DFT results

## orthorhombic Au₂Pd₂Ca₇ in Imm2
DFT-r2SCAN results
bulk modulus K: 40 GPa

## Mg5Au2Ga in Pbam
DFT-r2SCAN results
bandwidth of hyperbolic dispersion: 0.00 eV
mean imaginary part of the interband dielectric function from 800 to 2500 nm: 79

## hexagonal Cu₃Ag₅F₁₂ in P6̄2m
r2SCAN+U results
dNN(Cu–F): 1.88 Å
dNN(Ag–F): 2.29 Å

## orthorhombic Hg₂ZnCdSTe₃ in Amm2
B3PW91 results
calculated minimum direct energy gap: 1.022 eV

## Ti3W in Fm-3m
DFT-r2SCAN results
mass per unit volume: 8.23 g/cc
E_hull (compound itself excluded from the hull): 81 meV/atom
cohesive energy (E_coh): 5.45 eV per atom
DOS at the Fermi level: 1.38 per eV per atom

## tetragonal Fe₂BaP₂ in I4/mmm
DFT-r2SCAN results
modulus of rigidity (G): 46.1 GPa
E: 111 GPa
Poisson ratio (ν): 0.21
mass per unit volume: 5.35 g/cc
incompressibility K: 62.8 GPa
universal anisotropy index A^U: 0.24

## monoclinic PdCuFe₂Te₈ in C2/m
DFT-PBEsol results
mass per unit volume: 7.909 g/cc
average nearest-neighbor distance: 2.539 Å
unit-cell edge length a: 10.55 Å
lattice parameter b: 7.656 Å
lattice parameter c: 8.518 Å
β angle of the conventional unit cell: 127.4 degrees

## rhombohedral Pb₂CaI₆ in R3̄m
r2SCAN+rVV10 results
modulus of rigidity (G): 7.2 GPa
E: 18.4 GPa
Poisson ratio (ν): 0.28
mass per unit volume: 5.37 g/cc
incompressibility K: 13.9 GPa
universal anisotropy index A^U: 0.76

## monoclinic Re₃Gd₂B₆ in C2/c
DFT-r2SCAN results
stiffness coefficient c46: -7.9 GPa

## orthorhombic Al₂GeO₅ in Cmcm
the RPA on formation and cohesion (on r2SCAN's orbitals) results
RPA cohesive energy: 5.61 eV per atom
formation energy in the random phase approximation: -2.79 eV per atom

## tetragonal Zn₃CuLa₂Ge₄ in P4̄m2
DFT-r2SCAN results
5d orbital population per La atom (occupied states): 2.3
DOS-weighted average of E − EF over occupied La 5d states: -3.21 eV
4f orbital population per La atom (occupied states): 0.2
DOS-weighted average of E − EF over occupied La 4f states: -1.80 eV
3d orbital population per Cu atom (occupied states): 9.7
DOS-weighted average of E − EF over occupied Cu 3d states: -3.41 eV

## orthorhombic Ga₂GeO₅ in Cmcm, Ga-on-Ge antisite defect
r2SCAN with HSE06 band edges results
300 K emission peak width (FWHM) for capture of a CBM electron by the 0 charge state: 0.72 eV